Calculated properties

YMnFeSi₂ in F222, no. 22, at 6 GPa by PBEsol → longest distance from Fe to its first shell of neighbours 2.272 Å, change in volume -3.611 %
Fe₃PtPd₂Ni₂ in Amm2, no. 38, +1% biaxial strain in the (010) plane by PBEsol → longest distance from Fe to its first shell of neighbours 2.789 Å